Calculated properties

Q: What does DFT (r2SCAN) give for Sr2InTeO6 in P21/c?
A: The interband contribution to ε2 at 3 eV is 0.63 and the interband contribution to ε2 at 5 eV is 0.42.

Q: What does DFT (r2SCAN) give for a (100)-oriented surface of Pt5P2 in C2/c (P termination above Pt)?
A: The mean of the two principal surface stresses (tension positive) is 2.4 N/m.

Q: What does DFT (r2SCAN) give for InAuP2 in C2/m?
A: The unscreened Drude ħω_p is 4.94 eV, the minimum unscreened plasma energy over polarizations is 4.39 eV, the ħω of the lowest plasmon is 14.70 eV, the solar energy absorption of an opaque layer is 45 %, the T_lum (film thickness 10 nm) is 26 % and the hyperbolic bandwidth is 0.00 eV.

Task: estimate the DFT (r2SCAN) result for FeCr3Ta4 in Pmmm.
Answer: real part of the dielectric constant at a wavelength of 633 nm 12 and ε″(633 nm) 26

Q: What does r²SCAN+U give for NpCd2PbO6 in R3?
A: The net magnetic moment μ is 0.00 μ_B/atom.

Task: estimate the DFT (r2SCAN) result for SrTiN2O8 in C2/c.
Answer: hole effective mass (harmonic mean over directions) 1.616 m₀

Task: estimate the HSE06 on a learned potential's paths result for S migration by the vacancy mechanism in CsErS2 in P63/mmc (charge: -2, path: the easiest).
Answer: activation energy for migration 1.30 eV

Q: What does r²SCAN+SOC give for Ge3Si2C in P3m1?
A: The atomic volume is 18.2 Å³ per atom.